DFT results

[r²SCAN] Pd3BiSb (C2/m): reflectance at 450 nm = 53 %, reflectance at 550 nm = 57 %, reflectance at 633 nm = 62 %, reflectance at 650 nm = 63 %
[r²SCAN] ordered Hf1.5Zr0.5InC (P3m1): cell volume per atom = 17.8 Å³/atom